Calculated properties

When rhombohedral Rb6OsF12 (R-3) is calculated with r²SCAN, the saturation magnetization is 0.10 T.